Na4H3I (space group Pm-3m) by PBE (remark: doubtful: the cell and its end members may not have kept one structure) -> mixing enthalpy with respect to Fm-3m NaI and Fm-3m NaH 214.9 meV atom⁻¹